Calculated properties

tetragonal Ag6SrSb2 (P4/mmm, tetragonal)
functional: r²SCAN
formation enthalpy: -0.2 eV atom⁻¹

tetragonal In3Al3Ni2Co4 (I4/mmm, tetragonal)
functional: GGA-PBEsol
formation enthalpy: -0.2 eV atom⁻¹